DFT results

r2SCAN+rVV10 run on monoclinic NiP2Se7 (C2/m) finished: unit cell volume (Z = 8) = 1985 Å³
HSE06 run on orthorhombic CrTi4TaO12 (Cmmm) finished: volume of the conventional unit cell (Z = 2) = 377.6 Å³
r²SCAN run on monoclinic Ca2PtRuO6 (C2/m) finished: volume of the unit cell (Z = 2) = 232.8 Å³
PBEsol run on cubic CoSe2 (Pa-3) finished: volume of the unit cell (Z = 4) = 188.4 Å³
HSE06 run on trigonal CaBAsO5 (P3121) finished: cell volume (24 atoms) = 279.1 Å³
PET-OMat-S (machine-learned potential) run on monoclinic SiGe (P21) finished: conventional cell volume = 237.8 Å³, number of formula units Z = 6, volume per atom = 19.82 Å³
HSE06 run on InAl3GaPAs4 (Cm) finished: unit cell volume = 468.2 Å³, number of formula units Z = 2, volume per atom = 23.41 Å³
MACE-MPA-0 (machine-learned potential) run on PtPd2Tl (P4/mmm) finished: cell volume V = 69.49 Å³, number of formula units Z = 1
r²SCAN run on orthorhombic GaAl2P3 (Cmc21) finished: cell volume V (24 atoms) = 491.3 Å³, volume per atom = 20.47 Å³
HSE06 run on orthorhombic La2SeS2 (Pnma) finished: cell volume = 525.6 Å³, number of formula units Z = 4
r2SCAN+U run on K2CaNiF6 (Fm-3m) finished: unit cell volume = 594.0 Å³, number of atoms in the cell = 40
r²SCAN run on WPd4 (I4/m) finished: cell volume = 148.0 Å³, number of formula units Z = 2